Q: What does r2SCAN give for Pd3B (0001) in P6322 (top layer half a layer of B, then 3 Pd)?
A: The tensile surface stress averaged over directions is 1.0 N/m.

Task: estimate the r2SCAN result for Al2Au3Sr (100) in Pnma (top layer Au, then Sr).
Answer: tensile surface stress averaged over directions -0.1 N/m